Simulation summary

Mn2GeO4 (manganese orthogermanate) (Fd-3m, #227) by r2SCAN+U (remark: without scattering by spins) => κL along a at 300 K (BTE, r2SCAN+U) 11.39 W/(m·K), lattice thermal conductivity along the b axis at 300 K (BTE, r2SCAN+U) 11.39 W/(m·K), phonon thermal conductivity in the c direction at 300 K from the BTE with r2SCAN+U force constants 11.39 W/(m·K), largest eigenvalue of κ_lat (r2SCAN+U, phonon BTE, T = 300 K) 11.39 W/(m·K), orientation-averaged κph at 300 K with all elements monoisotopic (Boltzmann transport, r2SCAN with a Hubbard U correction) 11.45 W/(m·K)